Simulation summary

GFN1-xTB (tight binding) run on NbRh7 (Fm-3m, cubic) finished: G_Hill = 127.7 GPa, Young's modulus (Voigt–Reuss–Hill average) = 318.4 GPa, elastic stiffness constant C11 = 347.4 GPa, elastic stiffness constant C12 = 140.4 GPa, elastic stiffness constant C44 = 146.9 GPa, ν_VRH = 0.247
r2SCAN+U run on RaLa2Mn2O7 (I4/mmm, tetragonal) finished: net magnetic moment μ = 0.7 Bohr magnetons per atom
DFT-r2SCAN run on La2RhIrGa (P4/nmm, tetragonal) finished: single-crystal elastic constant C11 = 121 GPa, single-crystal elastic constant C12 = 69.6 GPa, single-crystal elastic constant C13 = 53.7 GPa, single-crystal elastic constant C33 = 121 GPa, single-crystal elastic constant C44 = 27.0 GPa, single-crystal elastic constant C66 = 51.4 GPa
DFT-r2SCAN run on Mg2Ir3Ge2 (R-3m) finished: reflectance at 450 nm = 51 %, reflectance at 550 nm = 51 %, reflectance at 633 nm = 53 %, reflectance at 650 nm = 52 %
DFT-r2SCAN run on Y4Zn5Ge6 (Cmc21, orthorhombic) finished: single-crystal elastic constant C11 = 162 GPa, single-crystal elastic constant C12 = 58.4 GPa, single-crystal elastic constant C13 = 37.5 GPa, single-crystal elastic constant C22 = 147 GPa, single-crystal elastic constant C23 = 44.7 GPa, single-crystal elastic constant C33 = 154 GPa
r2SCAN+rVV10 run on K2MnTe2 (Ibam) finished: mean force-constant self-term for K = 27 N/m, mean force-constant self-term for Mn = 90 N/m, mean force-constant self-term for Te = 71 N/m
r2SCAN+rVV10 run on Tl2ReCl2F4 (C2/m, monoclinic) finished: formation energy relative to the convex hull = 32 meV/atom, cohesive energy Ec = 3.95 eV per atom, crystallographic density Dx = 6.97 g/cm3, E_form (SOC) = -1.807 eV per atom
DFT-r2SCAN run on Ti5Ga3 (P63/mcm, hexagonal) finished: μ_0M_s = 0.16 T, P(EF) = -44 %
HSE06 + spin-orbit coupling run on La2HfN2S2 (I4/mmm), electrons finished: thermoelectric power (TEP) at 300 K with doping of 1e+18 per cubic centimetre = -440 uV/K, thermoelectric power (TEP) at 300 K with doping of 1e+19 per cubic centimetre = -254 uV/K, thermoelectric power (TEP) at 300 K with doping of 1e+20 per cubic centimetre = -108 uV/K, thermoelectric power (TEP) at 300 K with doping of 1e+21 per cubic centimetre = -30 uV/K
DFT-r2SCAN run on Sr2ZnAl (Amm2, orthorhombic) finished: reflectance at 450 nm = 51 %, reflectance at 550 nm = 40 %, reflectance at 633 nm = 51 %, reflectance at 650 nm = 52 %
DFT-r2SCAN run on WCrIr2 (I4/mmm) finished: calculated E_gap with SO coupling = 0.00 eV
r2SCAN+rVV10 run on C2H7AsO2 (C2/c, monoclinic) finished: Vzz(As) = 13.0 ×10²¹ V/m², (Vxx − Vyy)/Vzz at the As site = 0.63, abs(CQ) for As = 97.5 MHz, highest ν_NQR(As) = 51.9 MHz
Boltzmann equation in r2SCAN run on Cu2InGaS4 (I-4) finished: κL,max/κL,min at 300 K (r2SCAN, BTE) = 1.07, smallest eigenvalue of the κL tensor at 300 K (r2SCAN-BTE) = 7.57 W m⁻¹ K⁻¹, mean phonon Γ/ω (r2SCAN, 300 K) = 2.5 %, BTE-calculated mean phonon thermal conductivity κph at 300 K using the r²SCAN functional = 7.91 W m⁻¹ K⁻¹
DFT-r2SCAN run on ZnHfRuO6 (Pna21, orthorhombic) finished: crystallographic density Dx = 6.43 g/cm3, cohesive energy Ec = 5.39 eV per atom
DFT-r2SCAN run on ZnTaN2 (R3m, rhombohedral) finished: ΔHf = -0.7 eV per atom
r2SCAN+rVV10 run on NaCa2YCl8 (P2/m, monoclinic) finished: n-type DOS effective mass = 4.5 mₑ, Nc at 300 K = 2.4e+20 cm⁻³, spacing of the two lowest CBs = 0.00 eV, effective mass (holes) = 8.9 mₑ, valence band DOS mass = 8.5 mₑ, effective DOS Nv (T = 300 K) = 6.2e+20 cm⁻³
DFT-r2SCAN run on LiRhS4 (P21/c, monoclinic) finished: Li rms displacement from equilibrium along a, ⟨u_a²⟩^(1/2), at 298 K = 0.120 Å, √⟨u_b²⟩ of Li at 298 K = 0.119 Å, rms vibrational amplitude of lithium in the c direction at 298 K = 0.112 Å, Rh rms displacement from equilibrium along a, ⟨u_a²⟩^(1/2), at 298 K = 0.064 Å, √⟨u_b²⟩ of Rh at 298 K = 0.060 Å, rms vibrational amplitude of rhodium in the c direction at 298 K = 0.060 Å
DFT-r2SCAN run on Sc5CoNi4 (P4/mmm, tetragonal) finished: maximum spin moment within an atomic sphere = 1.28 Bohr magnetons
DFT-r2SCAN run on Ca3CuNi2N3 (Cccm, orthorhombic) finished: crystallographic density Dx = 4.27 g/cm3, cohesive energy Ec = 4.48 eV per atom
r2SCAN+U run on LaNiIrO6 (P312, trigonal), Ni 2p3/2 photoelectron line finished: binding energy relative to the valence band maximum = 856.28 eV
DFT-r2SCAN run on RbGdP4O12 (P21/c, monoclinic) finished: single-crystal elastic constant C44 = 51.5 GPa, single-crystal elastic constant C55 = 34.1 GPa, single-crystal elastic constant C66 = 40.9 GPa, single-crystal elastic constant C15 = -6.9 GPa, single-crystal elastic constant C25 = -14.8 GPa, single-crystal elastic constant C35 = -10.8 GPa
DFT-r2SCAN run on Yb2Zn(SO4)2(TeO3)2 (P-1, triclinic) finished: nearest-neighbour S–O distance = 1.47 Å, nearest-neighbour Te–O distance = 1.87 Å, nearest-neighbour Zn–O distance = 2.02 Å, nearest-neighbour Yb–O distance = 2.21 Å
r2SCAN+rVV10 with HSE06 band edges run on Y3Al5O12(110) [Ia-3d]/NbFeSb(110) [F-43m] heterojunction finished: valence-band offset (Y3Al5O12 minus NbFeSb) = -3.56 eV, conduction-band offset (Y3Al5O12 minus NbFeSb) = 1.43 eV
DFT-PBEsol run on Y2Pt2In (P4/mbm, tetragonal), +3% biaxial strain in the (001) plane finished: V/N = 22 Å^3/atom